Simulation summary

When RbTaSI$_{4}$ in C2 is calculated with PET-OMAD-S (machine-learned potential), the atomic volume is 36.3 Å³/atom.